The (10-14) surface of Hf2GaN [R-3m] (ending in Hf over GaN) was studied in r2SCAN, where its work function equals 3.83 eV.
Within r2SCAN, TlPt2S3 [P-3m1] is found to have a highest phonon frequency of 364 cm-1, a mean phonon frequency of 197 cm-1, a Debye temperature of the mean phonon frequency of 378 K, a widest phonon gap of 82 cm-1, a zero point energy of 36.7 meV/atom and an isochoric specific heat at 298 K of 0.196 J/(g K).